Calculated properties

r²SCAN+rVV10 predicts that an α-Ga(100)/trigonal BaMg2Bi2(10-11) junction (remark: this method failed a lab check: work of separation) has a work of separation per unit area of 0.74 J m⁻².
r²SCAN gives CdPb4S4Se (space group R3m) (+1.5% uniaxial strain along [11-20]) a calculated band gap of 0.84 eV.
r²SCAN gives SrAuIn3 (space group I4mm) a median phonon energy weighted by contribution to the resistivity at 77 K of 6.9 meV.
r²SCAN+rVV10 predicts that RbLuSe4 (space group P4/nbm) has an electron effective mass m* of 0.49 mₑ.
r²SCAN gives RbF (space group Pm-3m) a heat of formation of -2.82 eV/atom. Measurements on RbF (cubic, Fm-3m) find a formation enthalpy of -554 kJ/mol (298 K).
r²SCAN+rVV10 predicts that a D88 Ti5Si3(10-10)/rhombohedral RbHoS2(10-14) junction (remark: this method failed a lab check: work of separation) has a work of separation per unit area of 1.65 J m⁻².
mBJ gives GaAlN2 (space group P4/nmm) (+1.5% shear strain between [110] and [001]) a calculated band gap of 3.45 eV.
r²SCAN+U gives CoSn(PO4)2 (space group P2_1/m) a mh* (8° from a*) of 4.3 mₑ and a m* of holes at 8° from the c-axis of 18 mₑ.
r²SCAN+rVV10 with HSE06 band edges gives O on S's site in 1T-TiS2 (space group P-3m1) (in the growth that favours it most) an E_form at the VBM (q = 0) of 0.46 eV.
r²SCAN+rVV10 predicts that non-crystalline In2O3-SnO2-Al2O3 (30.5 mol% SnO2 and 9.3 mol% Al2O3, balance In2O3) (remark: a learned potential made the glass; this method failed its lab check; its conductivities tend to be low) has an Allen–Feldman κ at 600 K of 0.880 W m-1 K-1.
PET-OMat-S (machine-learned potential) gives Hf4GaPbAs6 (space group I-42m) a heat of formation of -0.55 eV/atom.
HSE06 gives neutral Ti_{Al} in Ti6Al2N (space group P-3m1) (27-site supercell, all Δμ = 0 relative to the elemental phases) (remark: doubtful: it includes the strain energy of another functional's geometry) a defect formation energy of 1.25 eV.